{"compound": "Ba3CmSe7", "space_group": "Imm2, #44", "method": "r2SCAN+rVV10", "total moment μ_tot [μB per formula unit]": 6, "magnetisation μ0M [T]": 0.20, "DOS spin polarization at EF [%]": 94}
{"compound": "Cm2S3", "space_group": "Pnma, #62", "method": "DFT-r2SCAN", "total moment μ_tot [μB per formula unit]": 0.00}
{"compound": "InCmSe2", "space_group": "R-3m, #166", "method": "r2SCAN+rVV10", "total moment μ_tot [μB per formula unit]": 0.00}